DFT results

HSE06 with spin-orbit coupling, on the junction's k-mesh predicts that Cs1 Cu5 Se3 (Pmma) (plane: (0 1 0), donors: 4.5, acceptors: 4.5, bias: 0.3, permittivity: 10.8) has a calculated bandgap of the junction crystal including SOC of 0.95 eV.